{"compound": "Sr₃Sb₂O₈", "space_group": "R3̄m", "method": "r2SCAN meta-GGA", "volume of the unit cell (hexagonal axes) [Å³]": 618.0, "number of atoms in the cell": 39}